1. PbPtI6 [R-3]: r2SCAN meta-GGA Vzz(I) 79.18 10²¹ V/m², I quadrupolar asymmetry parameter ηQ 0.46, ¹²⁷I NQCC 1317.2 MHz
2. TeI2Br [P-42_1m]: r2SCAN+D4 Vzz(I) 87.24 10²¹ V/m², I quadrupolar asymmetry parameter ηQ 0.12, highest ¹²⁷I NQR frequency 434.2 MHz